First-principles data

ZnPd(CN)₄ (I4̄m2, No. 119) / r2SCAN / unit-cell volume (20 atoms): 368.0 Å³
Er₂MnC₄ (P1̄, No. 2) / r2SCAN / conventional cell volume: 179.3 Å³ / number of atoms in the cell: 14